According to r²SCAN, Al$_{3}$Y$_{9}$N$_{2}$ in P$\bar{3}$m1, trigonal has a magnetic transition temperature from mean-field theory (MFT) of 22 K and a θ$_{CW}$ of 22 K.